Computed values

crystal & symmetry & functional & result \\
\hline
monoclinic Al6As3PSb2 & Cm, monoclinic & PET-OMAD-S (machine-learned potential) & conventional cell volume 583.5 Å³; number of formula units Z 2 \\
rhombohedral B6Co12Hf & R-3m, rhombohedral & r2SCAN & conventional cell volume (hexagonal axes, Z = 3) 540.9 Å³ \\
tetragonal Cu3NaO4 & P4/mmm, tetragonal & r2SCAN & conventional cell volume 97.04 Å³; number of formula units Z 1 \\
trigonal Ni2RuSi5Ti & P3m1, trigonal & r2SCAN & conventional cell volume 126.4 Å³; number of formula units Z 1 \\